Simulation summary

Within HSE06 hybrid DFT, P₃Sn (space group #25) (on the lattice of SnAs3) (remark: without LO-TO splitting) is found to have a highest-frequency Γ mode without LO–TO splitting of 359 cm⁻¹. Within HSE06 hybrid DFT, CuMn2S4 (space group Fd-3m) is found to have a computed energy gap for one spin direction of 1.63 eV. NaTlBa2Br6 (space group R3) was studied in r2SCAN+rVV10 shifted to the HSE06 gap, where its refractive index for 589 nm light polarised normal to the c axis equals 1.84 and its refractive index along the c axis at 589 nm equals 1.81. Conduction-band electrons in 3R-MoS₂ (space group #160) was studied in PBEsol on HSE06 bands with spin–orbit coupling (remark: The mobility isn't shown to be converged with the carriers' mesh of wavevectors; Its two meshes differ by a factor of 1.5 or more, so the mobility and what follows from it may be far off; The power factor isn't converged with the carriers' mesh of wavevectors), where its m*_cond ∥ a at T = 300 K equals 0.43 m_0 and its conductivity effective mass along the c axis at 300 K equals 13 m_0. Pt₄Sn₁₂Sr (space group #204) was studied in r2SCAN meta-GGA, where its ε″ (interband, 0.5 eV) equals 154, its ε″ (interband, 0.75 eV) equals 84, its ε″ (interband, 1 eV) equals 51, its ε″ (interband, 1.25 eV) equals 28, its ε″ (interband, 1.5 eV) equals 17 and its ε″ (interband, 2 eV) equals 18. Within r2SCAN meta-GGA, Pb3ZrTi2O9 (space group Pmm2) is found to have a highest linear electro-optical (Pockels) coefficient of 35.4 pm/V, a largest EO figure of merit n³r of 491 pm/V and a maximum n³r/ε with ε along the applied field of 7.82 pm/V. Na₂O₂PdRb (space group #58) was studied in r2SCAN meta-GGA, where its hole effective mass along the c axis equals 30 m_0. Au₂In₃Ir (space group #123) (on the lattice of Mg3IrAu2) was studied in HSE06 hybrid DFT, where its frequency of the lowest Γ-point optical mode (negative values denote imaginary frequencies) equals 58.06 cm⁻¹. Within r2SCAN with HSE06 band edges, Li at the Zn position (Li_Zn) in HO₈P₂RbZn₂ (space group #2) (site 2i at 0.31 0.39 0.89) (remark: further charges may be stable) is found to have a free-to-bound emission linewidth at 300 K (electron capture in charge state 0) of 0.85 eV. Within TASK, Ni2Au3CuSn6 (space group P-31m) (P-31m order with 33% unlike pairs) is found to have an average DOS within approximately ±0.4 eV of the Fermi level of 0.346 states/eV per atom. Sn at the Sb position (Sn_Sb) in O₄PSb (space group #11) was studied in DD-RSH-CAM, where its ε(0/+1) − E_v equals 2.72 eV, its E_c − ε(0/+1) equals 4.14 eV, its ε(-1/0) − E_v equals 2.89 eV and its E_c − ε(-1/0) equals 3.97 eV. Within r2SCAN+SOC, Ta2NbTiN4 (space group Pmm2) is found to have a cell volume per atom of 10.5 Å3/atom. Within r2SCAN+rVV10 shifted to the HSE06 gap, Janus SSeSn is found to have a computed offset of the absorption onset above the band gap of 0.58 eV, an absorption threshold for vertical transitions at α = 10 μm⁻¹ of 2.49 eV, an absorption coefficient at 589 nm from direct transitions of 0.00 per μm and a maximum theoretical PV efficiency for a 0.5-micrometer-thick absorber (direct absorption only) of 12.5 %. BFe₄Hf (space group #191) was studied in r2SCAN meta-GGA, where its small-sphere absorption in water over the 400–700 nm range equals 14 μm²/μm³ and its small-sphere absorption in water over the 700–1350 nm range equals 4.4 μm²/μm³. I₆InNa₂Pu (space group #146) was studied in r2SCAN+U, where its E_f equals -1.27 eV per atom. Within DFT (PBEsol), CdMg3S2Te2 (space group Pm) (+0.75% biaxial strain in the (001) plane) (remark: doubtful) is found to have a static ε_r of 8.7. Within r2SCAN meta-GGA, AlCu₂InSe₄ (space group #82) is found to have a high-frequency dielectric constant ε_∞ (r2SCAN) of 8.54. Within r2SCAN meta-GGA, YRhGa3Ge (space group I4mm) is found to have a colour parameter L* of 79, an a* of -3, a CIELAB yellow-blue coordinate b* of 1 and a C* of 3. PtTi (space group #12) was studied in LDA (VWN), where its computed band gap equals 0.00 eV. tetragonal CsN₃ (space group #140) was studied in HSE06 hybrid DFT, where its computed direct gap E_g^dir equals 5.49 eV. Within r2SCAN with HSE06 band edges, Li at the Sr position (Li_Sr) in O₄SnSr₂ (space group #64) is found to have a free-to-bound emission linewidth at 300 K (electron capture in charge state 0) of 0.65 eV. O₂Si (space group #5) was studied in non-SCC DFTB (tight binding), where its frequency of the lowest Γ-point optical mode (negative values denote imaginary frequencies) equals 43.12 cm⁻¹. CaMn₂NP (space group #63) was studied in r2SCAN meta-GGA, where its average DOS within approximately ±0.4 eV of the Fermi level equals 0.578 states/eV per atom, its spin polarization around the Fermi energy equals 22.43 % and its maximum site-projected spin moment equals 2.476 Bohr magnetons. O on P's site in BaCaMgAsP (space group Cmc21) was studied in HSE06 hybrid DFT, where its ε(0/+1) − E_v equals 1.24 eV and its E_c − ε(0/+1) equals 0.08 eV.